Simulation summary

crystal	space group	theory	energy spacing of the two uppermost valence bands [eV]
Ag₂CaP₄O₁₂	P4/nbm, No. 125	DFT-r2SCAN	0.05
Au₃TaPo₄	P-43m, No. 215	r2SCAN+rVV10	0.00
Ca₂P₂O₇	C2/m, No. 12	DFT-r2SCAN	0.19
Cs3Sr2CaCl9	P-3m1	r2SCAN+rVV10	0.00
VNaO₂F₂	P2₁, No. 4	DFT-r2SCAN	0.39
CdCuCsO₂	P2/c, No. 13	DFT-r2SCAN	0.00
PbC₂O₄	P-1, No. 2	r2SCAN+rVV10	0.49
Na₂Ca₂C₃O₉	Amm2, No. 38	DFT-r2SCAN	0.19